First-principles data

Crystal, Space group, Case, Theory, Remark, Result, observed
VTaMo2C4, R-3m, on the lattice of Ti2TaVC4, HSE, -, calculated bandgap energy 0.00 eV, -
ZnSrB2O5, C2, -, r²SCAN, signs depend on the cell's orientation, electrooptic constant r22 0.57 pm/V; electrooptic constant r43 -0.50 pm/V, -
Pt2Ge/InAlAs2(110), -, -, r2SCAN with HSE06 band edges, this method failed a lab check: a barrier's change between two contacts on one III–V crystal; this method failed a lab check: a barrier's change between two nitrides or other such compounds on Si or Ge, n-type Schottky barrier 0.630 eV; p-type Schottky barrier 0.730 eV, -
MgCaBaSbP, Cmc21, "La incorporated on the Ca sublattice (La_Ca), in the growth that favours it most", r2SCAN+rVV10 with HSE06 band edges, -, defect formation energy at the valence band maximum (q = +1) -0.60 eV; defect formation energy at the valence band maximum (q = 0) 0.68 eV, -
NaBS2, R-3c, "Be on B's site, in the growth that favours it most", r2SCAN with HSE06 band edges, -, defect formation energy at mid-gap 0.31 eV, -
Au5Ti3, P4/mmm, -, r²SCAN, -, spontaneous magnetization 0.11 T; spin polarization ratio at the Fermi level 2 %, -
AlGa3N4(010) [Cm] [wurtzite (11-20)]/WSe2(0001) [P63/mmc] interface, -, -, r2SCAN+rVV10 with HSE06 band edges, -, valence band discontinuity ΔEv (positive if higher in AlGa3N4) -1.21 eV; conduction band discontinuity ΔEc (positive if higher in AlGa3N4) 1.11 eV, -
C10H22MgO2, C2/c, -, r2SCAN+rVV10, -, electric field gradient Vzz at Mg -4.98 ×10²¹ V/m²; electric field gradient asymmetry η at the magnesium nucleus 0.19; Mg NQCC (absolute value) 24.0 MHz; frequency of the uppermost Mg NQR line 7.14 MHz; electric field gradient Vzz at O -18.7 ×10²¹ V/m²; electric field gradient asymmetry η at the oxygen nucleus 0.74, -
Bi5Y6Te, C2/m, "(010) surface plane, 13.2 Å film", LDA, -, D(E) averaged from about 0.2 eV below to about 0.2 eV above EF 0.396 states/eV per atom, -
ZnYCsSe3, Cmcm, on the r2SCAN+rVV10 structure, G0W0 from r2SCAN, -, calculated bandgap energy 3.81 eV, "optical gap = 2.41 eV (orthorhombic, (010) face)"
sodium metaniobate, Pna21, -, r²SCAN, -, mean onsite force constant of the sodium atoms 46 N/m; mean onsite force constant of the niobium atoms 475 N/m; mean onsite force constant of the oxygen atoms 202 N/m, -
CaPtF6(01-12) [R-3] with a Si2N2O(010) [Cmc21] overlayer, -, -, r2SCAN+rVV10, -, work of separation (WoS) 1.34 J m⁻²; smallest cross-interface atomic separation 1.62 Å; interface dipole -0.889 eV, -
In4HgP4S, R3m, -, r2SCAN+rVV10 shifted to the HSE06 gap, -, calculated absorption onset energy minus bandgap 0.08 eV; lowest photon energy with direct absorption coefficient α_dir ≥ 10 μm⁻¹ 2.59 eV; coefficient of direct absorption for 589 nm light 5.8 per μm; limiting efficiency of a 0.5-micrometre-thick solar cell based on the direct absorption spectrum 30.3 %, -
Pt5Rh2Mo2, C2/m, "(001) surface plane, 15.6 Å film", r²SCAN, -, mean NN distance 2.661 Å; separation of the film's two opposite outermost atomic planes 14.63 Å; shortest interatomic distance d_min 2.612 Å, -
VCu3Te3Se, R3m, "(0001) surface plane, 3 Cu termination above Se, from the bulk band edges", HSE, -, surface ionization potential (IP) 6.06 eV, -
Tl2POF5, I4mm, -, r2SCAN+rVV10, -, calculated lowest direct bandgap 3.75 eV; calculated Eg (with SOC) 3.52 eV, -
FeCa3N3, Cmcm, -, r2SCAN shifted to the HSE06 gap, -, calculated absorption onset energy minus bandgap 0.30 eV; lowest photon energy with direct absorption coefficient α_dir ≥ 10 μm⁻¹ 2.03 eV; coefficient of direct absorption for 589 nm light 4.9 per μm; limiting efficiency of a 0.5-micrometre-thick solar cell based on the direct absorption spectrum 19.6 %, -
Cu3Ni2Ti3, P-62m, -, r²SCAN, -, interband part of Im ε(ω) at a photon energy of 3 eV 18; interband part of Im ε(ω) at a photon energy of 5 eV 8.8, -
SrCuSe2O6, C2/c, -, HSE, -, calculated bandgap energy 4.03 eV, -
GaNiNd3Se7, P63, -, r²SCAN, 4f levels left out, E above hull 0.0 meV atom⁻¹; density ρ 6.21 g cm⁻³; net non-4f magnetic moment 0.00 μB per formula unit, -
P-3m1 Ag2BaS2(0001) on Pnma GeS(100), -, -, r2SCAN+rVV10 with HSE06 band edges, -, valence band discontinuity ΔEv (positive if higher in Ag2BaS2) -0.0587 eV; conduction band discontinuity ΔEc (positive if higher in Ag2BaS2) 0.239 eV, -
Sc6NiS4, Cmcm, -, r²SCAN, -, net magnetization 0.00 Bohr magnetons per atom, -
PdRaO3, P63/mmc, -, r²SCAN, -, E above hull 0.0 meV atom⁻¹; cohesive energy 4.42 eV per atom; density ρ 8.10 g cm⁻³; spin-orbit-corrected formation energy per atom -1.600 eV per atom, -
Zn4CdBeS2TeSe3, P1, -, r²SCAN, -, mean electronic dielectric constant ε∞ 6.302; static refractive index n(0) averaged over directions 2.510, -
BaAl2S4, I422, at 600 K, r2SCAN+rVV10, -, phonon thermal conductivity in the a direction inside one 100 nm grain 1.0 W/(m K); lattice thermal conductivity along the b axis within a single 100 nm grain 1.0 W/(m K); intragrain lattice thermal conductivity along c for a grain size of 100 nm 4.2 W/(m K), -
La2CuGaSe5, Cmc21, La on Ga's site, r2SCAN+rVV10 with HSE06 band edges, -, unpaired-spin count for q = +1 1; unpaired-spin count for q = 0 0.00, -
ZnMo, I4/mmm, -, r²SCAN, -, a-axis lattice constant 4.462 Å; c-axis lattice parameter 11.93 Å; density ρ 9.027 g cm⁻³; mean NN distance 2.650 Å; shortest Zn–neighbor distance in the first coordination shell 2.652 Å; longest Zn–neighbour distance in the first coordination sphere 3.157 Å, -
Sn2CdCu4AgTe4Se4, P-42m, (001) surface plane, GGA-PBEsol, -, surface energy σ 0.39 J m⁻², -
Hf4Ti2CN5, P3m1, "neutral N-on-C antisite, 48-atom cell, from the pure elements", HSE, doubtful: it includes the strain energy of another functional's geometry, ΔEf -1.41 eV, -
Ti6Co5Rh, Immm, -, r²SCAN, -, Ti 3d electron count per atom (filled states) 2.9; EF-referenced center of mass of the occupied Ti 3d partial DOS -2.38 eV; Co 3d electron count per atom (filled states) 7.8; EF-referenced center of mass of the occupied Co 3d partial DOS -2.66 eV; Rh 4d electron count per atom (filled states) 8.3; EF-referenced center of mass of the occupied Rh 4d partial DOS -3.76 eV, -
Au3V, I4/mmm, -, optPBE-vdW, not the ground state, lowest zone-center optical phonon frequency (negative if imaginary) 81.61 cm-1, -
RuSnCaO6, P-31c, at 600 K, r²SCAN, "metallic, and in good metals electrons carry most of the heat; the lattice part leaves out scattering by electrons, so may be too high", lattice thermal conductivity (kL) 2.3 W/(m K); lattice thermal conductivity κ_pure of isotopically pure material 2.4 W/(m K); polycrystalline lattice thermal conductivity (100 nm grain size) 2.0 W/(m K); thermal diffusivity α (lattice only) 0.80 mm²/s; CV per unit volume 2.94 MJ/(m³ K); heat-capacity-weighted mean anharmonic linewidth relative to frequency (%) 5.5, -